Simulation summary

Compound, Symmetry, System, Functional, Remark, Result
tetragonal PdSn4, P4/nbm, -, DFT-r2SCAN, -, field gradient Vzz (Pd) 0.40 ×10²¹ V/m²; field gradient's asymmetry (Pd) 0.00; quadrupole coupling size (Pd) 6.31 MHz; highest NQR line (Pd) 1.89 MHz; field gradient Vzz (Sn) 7.72 ×10²¹ V/m²; field gradient's asymmetry (Sn) 0.57
MnSnO3, Pnma, -, r2SCAN+U, -, distance to the next valence band of its spin 0.03 eV
triclinic BaAu2SnSeS3, P1, electrons, r2SCAN + spin-orbit coupling, "The undoped crystal's own electrons and holes change the coefficient by 10 μV/K or more up to 10¹⁸ per cm³ at 900 K, and the second set's often at heavier doping and lower temperature too. Those values hang on the gap, and on giving electrons and holes the same relaxation time. r2SCAN usually makes a gap too narrow. HSE06 gives these bands a gap of 1.42 eV", Seebeck coefficient at 300 K (doping 1e+18 per cm³) -382 μV/K; Seebeck coefficient at 300 K (doping 1e+19 per cm³) -193 μV/K; Seebeck coefficient at 300 K (doping 1e+20 per cm³) -61 μV/K; Seebeck coefficient at 300 K (doping 1e+21 per cm³) -48 μV/K
triclinic InSbTe4, P-1, -, DFT-PBEsol, -, volume 30 Å³/atom
a-Ge25Sb16Se59, -, -, r2SCAN+rVV10, a learned potential made the glass, density 4.740 g/cm³; Young's modulus 20.829 GPa; mean coordination 2.690; mean bond length 2.493 Å; formation energy -0.180 eV/atom
monoclinic YWN3, P21/m, interstitial H atom, r2SCAN with HSE06 band edges, -, transition level above valence band (+1/0) 2.36 eV; transition level below conduction band (+1/0) 0.02 eV; transition level above valence band (0/-1) 2.37 eV; transition level below conduction band (0/-1) 0.01 eV
tetragonal CoNiCu4, P4/mmm, -, PBEsol+SOC, -, "density of states within about 0.2 eV of the Fermi level 0.771 states/eV per atom; largest spin moment on one atom 1.641 μB; largest orbital moment on one atom, in size 0.098 μB"
hexagonal La5Pb3S, P63/mcm, -, DFT-r2SCAN, -, "electrons per atom (filled shells, Pb 6p) 3.0; band centre from the Fermi level (filled shells, Pb 6p) -1.51 eV; electrons per atom (filled shells, S 3p) 4.5; band centre from the Fermi level (filled shells, S 3p) -4.42 eV"